DFT results

At the SevenNet-l3i5 (machine-learned potential) level, ScV2 (P6/mmm) shows a unit cell volume of 49.99 Å³ and a number of atoms in the cell of 3. At the PBEsol level, Zn3SSeTe (Imm2) shows a unit cell volume of 276.4 Å³, a number of formula units Z of 2 and a volume per atom of 23.03 Å³.